We ran AM05 on Ag₂MgSiS₄ (Pmn2₁) and found that its volume of the unit cell is 346.0 Å³ and its number of formula units Z is 2.

We ran r2SCAN on ordered InSnSb₀.₂₅As₀.₇₅ (P-43m) and found that its volume of the unit cell (12 atoms) is 354.3 Å³.

When ordered Cd₀.₆Hg₀.₄Se (R3m) is calculated with PET-OMat-S (machine-learned potential), the volume of the unit cell (hexagonal axes, 30 atoms) is 908.1 Å³.

We ran r2SCAN on Hg₂SiSe₄ (I-4) and found that its volume of the unit cell is 372.1 Å³ and its number of atoms in the cell is 14.

When Kr (Fm-3m) is calculated with r²SCAN+D3(BJ), the volume of the unit cell is 185.3 Å³, the number of atoms in the cell is 4 and the volume per atom is 46.32 Å³.

We ran r2SCAN on MnFeB2 (Pmc21) and found that its volume of the unit cell is 66.48 Å³, its number of atoms in the cell is 8 and its volume per atom is 8.310 Å³.

We ran PET-OMat-S (machine-learned potential) on Cu₃AsS₃Se (Ama2) and found that its volume of the unit cell is 622.4 Å³, its number of atoms in the cell is 32 and its volume per atom is 19.45 Å³.

We ran optPBE-vdW on AlPt₂MgSr (I-4m2) and found that its volume of the unit cell (Z = 2) is 211.1 Å³.

When Ni₆FeMn (P4/mmm) is calculated with MEAM (force field), the volume of the unit cell (8 atoms) is 90.12 Å³ and the volume per atom is 11.26 Å³.

When Cr₂P₄O₁₃ (P2₁/c) is calculated with r²SCAN+U, the volume of the unit cell (Z = 4) is 906.7 Å³.

When La2PtGe2 (I41md) is calculated with r2SCAN, the volume of the unit cell (Z = 8) is 994.0 Å³.

When PdTlSe (C2/m) is calculated with r2SCAN, the volume of the unit cell is 301.9 Å³ and the number of atoms in the cell is 12.

When ordered Zr₀.₂₅Ti₀.₇₅TaSi (I4mm) is calculated with r²SCAN-L, the volume of the unit cell is 408.5 Å³, the number of atoms in the cell is 24 and the volume per atom is 17.02 Å³.

We ran PBEsol on w-BN (P6₃mc) and found that its volume of the unit cell is 23.50 Å³, its number of formula units Z is 2 and its volume per atom is 5.876 Å³.

When Al₂S₃ (P3m1) is calculated with rev-vdW-DF2, the volume of the unit cell (5 atoms) is 98.55 Å³.

We ran PET-OMat-S (machine-learned potential) on SiGe₂C₅ (I-42m) and found that its volume of the unit cell (16 atoms) is 159.0 Å³.

When KAg3O2 (P-3m1) is calculated with MACE-MPA-0 (machine-learned potential), the volume of the unit cell (Z = 1) is 140.9 Å³.

We ran r²SCAN+D3(BJ) on MgGeO₃ (P2₁/m) and found that its volume of the unit cell (Z = 2) is 118.5 Å³ and its volume per atom is 11.85 Å³.

We ran PBEsol on Ca2YAg (P4mm) and found that its volume of the unit cell is 123.2 Å³ and its number of formula units Z is 1.

When Co₄FeMn₃ (Pmm2) is calculated with MACE-MPA-0 (machine-learned potential), the volume of the unit cell (Z = 1) is 85.84 Å³ and the volume per atom is 10.73 Å³.

We ran r2SCAN on BiNaP₄O₁₂ (P2₁/c) and found that its volume of the unit cell (Z = 4) is 933.8 Å³.

We ran PBEsol on Cd₄NaAs₃ (R-3m) and found that its volume of the unit cell (hexagonal axes, Z = 3) is 572.0 Å³ and its volume per atom is 23.83 Å³.

When ordered Ba₀.₆Sr₀.₄TiO₃ (C2/m) is calculated with rev-vdW-DF2, the volume of the unit cell is 622.5 Å³ and the number of atoms in the cell is 50.

We ran r²SCAN+U on CrKF₃ (P4/mmm) and found that its volume of the unit cell (5 atoms) is 72.60 Å³.